Calculated properties

crystal  space group  system  method  result
GeIn<sub>2</sub>Te<sub>4</sub>  I-4, no. 82  -  M06-2X  calculated lowest direct band-gap energy E<sub>dir</sub> 3.702 eV
scandium polonide  P6<sub>3</sub>/mmc, no. 194  -  DFT (PBEsol)  formation energy from the elements -0.86 eV per atom
HgBrF5  C2/c  -  r2SCAN+rVV10  effective hole mass along a direction tilted 7° from the normal to the a–b plane 1.6 m0; hole effective mass at 7 degrees from the crystallographic a direction 2.3 m0; m*<sub>h</sub>,b 2.5 m0
(10-17)-oriented W<sub>2</sub>Re<sub>10</sub>C<sub>7</sub> surface  R-3m, no. 166  -  DFT (r2SCAN)  E<sub>surf</sub> 3.69 J/m²
NaBC  P6<sub>3</sub>/mmc, no. 194  H interstitial  the study of a defect (r2SCAN, against HSE06's band edges)  E<sub>form</sub> (mid-gap Fermi level, growth conditions favoring the defect) 2.04 eV
BeMg2TeSeS  Cm  -  DFT (r2SCAN)  formation energy referenced to the Cm phases of BeMg<sub>2</sub>Te<sub>2</sub>Se and BeMg<sub>2</sub>SeS<sub>2</sub> -14.94 meV/atom
alpha-lead(IV) oxide  -  -  DFT (r2SCAN)  vibrational Helmholtz energy A<sub>vib</sub> at 50 K 56 meV/atom; vibrational Helmholtz energy A<sub>vib</sub> at 100 K 53 meV/atom; vibrational Helmholtz energy A<sub>vib</sub> at 200 K 40 meV/atom; vibrational Helmholtz energy A<sub>vib</sub> at 298 K 19 meV/atom; vibrational Helmholtz energy A<sub>vib</sub> at 600 K -83 meV/atom; vibrational Helmholtz energy A<sub>vib</sub> at 1000 K -274 meV/atom
(01-12)-oriented LaTh<sub>2</sub>SbTe<sub>2</sub> surface  P-3m1, no. 164  -  DFT (r2SCAN)  r2SCAN energy change on adsorption of H<sub>2</sub> without dissociation -0.19 eV
A15 Cr<sub>3</sub>Pt  -  at 4.5 GPa  PET-MAD-S 1.6 (machine-learned potential)  lowest Γ-point phonon frequency excluding acoustic modes (imaginary reported as negative) 36.30 cm⁻¹
orthorhombic diarsenic pentoxide  -  Mn substituting for As, site 4a at 0.12 0.03 0.28, in equilibrium with the phases into which the crystal would decompose  r2SCAN with HSE06 band edges  E<sub>f</sub>(q = 0, E<sub>F</sub> = E<sub>VBM</sub>) 2.20 eV; E<sub>f</sub>(q = -1, E<sub>F</sub> = E<sub>VBM</sub>) 5.14 eV; E<sub>f</sub>(q = -2, E<sub>F</sub> = E<sub>VBM</sub>) 8.98 eV
Li4NpO5  I4/m  -  r2SCAN+rVV10  maximum on-site magnetic moment 0.97 μB; saturation magnetisation μ_0M_s 0.00 T; lowest energy among non-FM spin configurations, referenced to FM -4 meV per magnetic atom
Mg2CrO5  C2/m  -  DFT (r2SCAN)  magnetization M 0.00 Bohr magnetons per atom
Zn<sub>3</sub>In<sub>2</sub>O<sub>6</sub>  P1, no. 1  -  DFT (r2SCAN)  average volume per atom 12.6 Å³ per atom
BeGeN<sub>2</sub>  I-42d, no. 122  missing Be atom  hybrid DFT (HSE06)  (-1/0) acceptor level above the valence band 1.14 eV; (-1/0) acceptor level below the conduction band 3.32 eV; (-2/-1) double acceptor level above the valence band 1.82 eV; (-2/-1) double acceptor level below the conduction band 2.64 eV
Ac2MnInO6  C2/m  -  r2SCAN+U  saturation magnetisation μ_0M_s 0.34 T
SrMnRhO<sub>6</sub>  P312, no. 149  at 300 K  DFT (r2SCAN)  phonon thermal conductivity along the a axis 7.7 W/(m·K); phonon thermal conductivity along b 7.7 W/(m·K); c-axis lattice thermal conductivity 3.8 W/(m·K)